First-principles data

HSE06 run on triclinic CeCl8Li2Sn (P-1, no. 2) finished: calculated min. direct gap = 1.39 eV, calculated E_gap with SO coupling = 1.20 eV, calculated direct band gap with SOC = 1.25 eV
HSE06 run on tetragonal Cr2NaO8Pa (I-4m2, no. 119) finished: calculated min. direct gap = 2.42 eV, calculated E_gap with SO coupling = 2.40 eV
HSE06 run on orthorhombic AgInSe4Sn (Imma, no. 74) finished: calculated min. direct gap = 0.83 eV, calculated E_gap with SO coupling = 0.62 eV, calculated direct band gap with SOC = 0.72 eV; vs measured: AgInSe4Sn (tetragonal): band gap 0.94 eV
r2SCAN run on cubic C3FeNO4Tl (P213, no. 198) finished: calculated min. direct gap = 2.84 eV, calculated E_gap with SO coupling = 2.71 eV
HSE06 run on monoclinic AsBi3S3Te3 (Cm, no. 8) finished: calculated min. direct gap = 0.62 eV
r2SCAN+U run on monoclinic Cr2O9S2 (C2/c, no. 15) finished: calculated min. direct gap = 2.22 eV
r2SCAN+U+rVV10 run on Cd3MnI8 (R-3m) finished: calculated min. direct gap = 2.24 eV, calculated E_gap with SO coupling = 2.07 eV
rev-vdW-DF2 run on orthorhombic CrO3Sm (remark: 4f levels left out) finished: calculated min. direct gap = 1.46 eV
HSE06 run on rhombohedral Rb3S8TiY3 (R-3m, no. 166) finished: calculated min. direct gap = 2.26 eV, calculated E_gap with SO coupling = 2.22 eV
HSE06 run on monoclinic Cl6GeMn2 (C2/m, no. 12) finished: calculated min. direct gap = 4.37 eV
HSE06 run on orthorhombic CdH2IN (Pmma, no. 51) finished: calculated min. direct gap = 3.62 eV, calculated E_gap with SO coupling = 3.31 eV, calculated direct band gap with SOC = 3.45 eV
HSE06 run on monoclinic BBaCuS3 (C2/m, no. 12) finished: calculated min. direct gap = 2.12 eV, calculated E_gap with SO coupling = 2.09 eV